Calculated properties

With SevenNet-l3i5 (machine-learned potential), we obtain for SnGeSi (P3m1, #156) (-1% biaxial strain in the (0001) plane) a lowest q = 0 optical phonon frequency ν_opt (minus sign if imaginary) of 45.71 cm-1. Calculations on WTiSSe₃ (P3m1, #156) with GFN1-xTB (tight binding) (remark: doubtful: it relaxed to a cell whose proportions differ from the given one's by over 8%) yield a lowest q = 0 optical phonon frequency ν_opt (minus sign if imaginary) of 11.12 cm-1. With DFT-HSE06, we obtain for Al₂Ga₄P₅Sb (P3m1, #156) (on the lattice of Ga4Al2As5Sb) a lowest q = 0 optical phonon frequency ν_opt (minus sign if imaginary) of 45.24 cm-1. With MACE-MPA-0 (machine-learned potential), we obtain for cesium niobate (R3m, #160) a lowest q = 0 optical phonon frequency ν_opt (minus sign if imaginary) of 144.4 cm-1.